Compound & Symmetry & Theory & η$_{PV}$ (520 nm laser illumination) [%] \\
\hline
Cu$_{2}$SiS$_{3}$ & No. 36 & a photovoltaic cell's simulation (drift-diffusion, with HSE06's gap and AMSET on r²SCAN's bands) & 0.00 \\